{"compound": "CaMgIrSn", "space_group": "Cmc21", "method": "r²SCAN", "remark": "metallic, and in good metals electrons carry most of the heat", "bulk modulus divided by modulus of rigidity": 1.95, "speed of sound (longitudinal) [km s⁻¹]": 4.03, "transverse acoustic velocity [km s⁻¹]": 2.23, "average acoustic velocity [km s⁻¹]": 2.48, "Debye temperature (Θ_D) [K]": 264, "glass limit of κ_lat [W m⁻¹ K⁻¹]": 0.60}